formula & symmetry & case & theory & remark & ω$_{max}$(Γ) [1/cm] \\
\hline
CaLaGeSn & #38 & - & PET-MAD-S 1.6 (machine-learned potential) & without LO-TO splitting & 183 \\
HfSnSe2Te2 & P-3m1 & -3.6% uniaxial strain along [0001], other dimensions held & HSE06+D3(BJ) & without LO-TO splitting & 258 \\
Zr2Si & I4/mcm & - & PET-MAD-S 1.6 (machine-learned potential) & without LO-TO splitting & 317 \\
CdAt$_2$ & #137 & - & r²SCAN+D3(BJ) & without LO-TO splitting & 154 \\
Rb$_2$Ag$_2$SeTe & #187 & - & DFT-r2SCAN & without LO-TO splitting & 155 \\
SrMgF$_4$ & #36 & - & DFT-r2SCAN & without LO-TO splitting & 518 \\
CsIrTe$_2$ & #166 & +1.5% [0001] uniaxial strain & DFT-r2SCAN & without LO-TO splitting & 172 \\
ZnCdSSe & #8 & under an applied pressure of 1.5 GPa & DFT-r2SCAN & without LO-TO splitting & 307 \\
Ba$_5$PN$_5$ & #12 & - & DFT-r2SCAN & without LO-TO splitting & 800 \\
Rh$_4$Ni & #87 & under an applied pressure of 2.5 GPa & DFT-HSE06 & without LO-TO splitting & 227 \\
Cr$_8$Co & #139 & - & MEAM (force field) & without LO-TO splitting & 299 \\
FrAgF$_5$ & #12 & - & DFT-PBEsol & without LO-TO splitting & 595 \\